Calculated properties

1. Sr₃Sb [Pnma]: r2SCAN+rVV10 conventional cell volume 685.3 Å³, number of formula units Z 4
2. BeZn₃Te₄ [P-43m]: r2SCAN+D3(BJ)-ATM unit-cell volume (8 atoms) 213.0 Å³
3. Hg₂S₂O₇ [C2]: r²SCAN volume of the unit cell (Z = 2) 450.1 Å³
4. IrPd₂NiGe₂ [P-4m2]: GGA-PBEsol unit cell volume 85.73 Å³, number of formula units Z 1, volume per atom 14.29 Å³
5. Ti₃MoAl₂ [P-3m1]: EAM (force field) conventional cell volume (6 atoms) 106.1 Å³, volume per atom 17.68 Å³
6. BaSn₂S₅ [Pccn]: LAK volume of the unit cell 862.4 Å³, number of formula units Z 4, volume per atom 26.95 Å³
7. MnFeB₂ [Imm2]: GGA-PBEsol conventional cell volume 66.01 Å³, number of atoms in the cell 8
8. C4H9PO4Se [Pc]: MACE-MPA-0+D3(BJ) (machine-learned potential) cell volume (38 atoms) 447.9 Å³
9. Ir4NiCu5 [P3m1]: r²SCAN unit cell volume (Z = 1) 128.4 Å³
10. Ag₂Ni₂F₇ [Fd-3m]: r2SCAN+U volume of the conventional unit cell (88 atoms) 1095 Å³
11. C₄H₈I₄Sn [P-42₁c]: HSE06+D3(BJ) unit cell volume (Z = 2) 612.1 Å³, volume per atom 18.00 Å³
12. TiNiB [Cmcm]: PET-OMat-S (machine-learned potential) unit cell volume 126.7 Å³, number of atoms in the cell 12
13. Li₂ZnCdAs₂ [P-4m2]: HSEsol unit cell volume 110.5 Å³, number of atoms in the cell 6
14. bct Sn [I4/mmm]: PET-OMat-S (machine-learned potential) volume of the unit cell 55.55 Å³, number of atoms in the cell 2
15. ScMn₂Al₄ [I4/mmm]: r²SCAN volume of the conventional unit cell (14 atoms) 217.6 Å³, volume per atom 15.54 Å³
16. Cr₂AlGaS₆ [Cm]: r2SCAN+rVV10 unit-cell volume 386.0 Å³, number of atoms in the cell 20